formula; space group; functional; elastic stiffness C11 [GPa]; elastic stiffness C12 [GPa]; elastic stiffness C13 [GPa]; elastic stiffness C22 [GPa]; elastic stiffness C23 [GPa]; elastic stiffness C33 [GPa]
orthorhombic Mn3Ir5; Cmmm; r2SCAN meta-GGA; 381; 182; 174; 415; 165; 396